DFT results

* Ru2ZrIn in P4/mmm, no. 123: DFT (r2SCAN) EFG Vzz (Ru) -5.87 ×10²¹ V/m², electric field gradient asymmetry η at the ruthenium nucleus 0.05, Ru NQCC (absolute value) 65.3 MHz, highest Ru NQR frequency 19.6 MHz, EFG Vzz (Zr) -0.38 ×10²¹ V/m², electric field gradient asymmetry η at the zirconium nucleus 0.00
* Pd8Cu2Au3 in P2/m, no. 10: DFT (r2SCAN) EFG Vzz (Cu) 0.53 ×10²¹ V/m², electric field gradient asymmetry η at the copper nucleus 0.17, Cu NQCC (absolute value) 2.82 MHz, highest Cu NQR frequency 1.42 MHz
* BaZnSn2Se6 in C2/c, no. 15: r²SCAN+rVV10 EFG Vzz (Ba) 8.84 ×10²¹ V/m², electric field gradient asymmetry η at the barium nucleus 0.46, Ba NQCC (absolute value) 50.4 MHz, highest Ba NQR frequency 26.1 MHz, EFG Vzz (Zn) 6.27 ×10²¹ V/m², electric field gradient asymmetry η at the zinc nucleus 0.28
* MgAg2Ga6 in P21/c: DFT (r2SCAN) EFG Vzz (Mg) -0.77 ×10²¹ V/m², electric field gradient asymmetry η at the magnesium nucleus 0.28, Mg NQCC (absolute value) 3.68 MHz, highest Mg NQR frequency 1.09 MHz, EFG Vzz (Ag) 3.02 ×10²¹ V/m², electric field gradient asymmetry η at the silver nucleus 0.96